Calculated properties

Calculations on Sr2AuGa3Sn4 [P-4m2] with DFT (r2SCAN) yield a N(EF) of 0.26 per eV per atom.

With SevenNet-0 (machine-learned potential), we obtain for PbTl2Se2O8 [R-3m] an elastic modulus C44 of 3.66 GPa, a Poisson's ratio (Hill) of 0.339, a longitudinal acoustic velocity (polycrystalline average) of 1.631 km s⁻¹, a transverse sound velocity vt of the polycrystalline aggregate of 0.806 km s⁻¹ and a θD from elastic constants of 102.4 K.